DFT results

crystal; symmetry; theory; result
trigonal GeSiC2; P3m1, No. 156; MACE-MPA-0 (machine-learned potential); "conventional cell volume 45.98 Å³; number of formula units Z 1"
rock-salt CsF; Fm-3m, No. 225; HSE06 hybrid DFT; "volume of the unit cell (8 atoms) 223.9 Å³; volume per atom 27.99 Å³"
V11Ir; Immm; r2SCAN meta-GGA; "unit cell volume 317.2 Å³; number of atoms in the cell 24; volume per atom 13.22 Å³"
tetragonal CaAg2SnSe4; I-4, No. 82; DFT (PBEsol); "unit cell volume 458.3 Å³; number of atoms in the cell 16"
rhombohedral In3SbTe4; R-3m, No. 166; r2SCAN+rVV10; "volume of the unit cell (hexagonal axes, 24 atoms) 731.0 Å³; volume per atom 30.46 Å³"
D022 VAl3; -; PET-MAD-S 1.6 (machine-learned potential); "cell volume V (Z = 2) 115.2 Å³; volume per atom 14.40 Å³"
trigonal CdSb2S3Br2; P-3m1, No. 164; r2SCAN+rVV10; "unit cell volume 209.2 Å³; number of formula units Z 1"
Al2Se3; Cc; r2SCAN meta-GGA; "unit cell volume 507.2 Å³; number of formula units Z 4"